SevenNet-0 (machine-learned potential) predicts that MgRhF$_6$ (R-3, No. 148) has a unit cell volume (hexagonal axes) of 322.0 Å³ and a number of formula units Z of 3.

PBEsol gives LiSrVO$_4$ (lithium strontium vanadate) (I-4, No. 82) a unit cell volume of 188.3 Å³ and a number of atoms in the cell of 14.

rev-vdW-DF2 predicts that Zn$_8$S$_7$Se (Fmm2, No. 42) has a unit cell volume of 1216 Å³ and a number of formula units Z of 4.

rigid-ion Morse (force field) predicts that ordered Mg$_{0.5}$Zn$_{0.5}$O (P6$_3$mc, No. 186) has a unit cell volume (8 atoms) of 94.97 Å³.